DFT results

## HfTi<sub>2</sub>O<sub>6</sub> [I4<sub>1</sub>/amd], gap: G0W0
derived from HSE06, and from the Bethe-Salpeter equation (on r²SCAN's bands, from G0W0's gap), with any spin-orbit correction results
excitation energy of the lowest optically active exciton, including any spin-orbit correction: 3.77 eV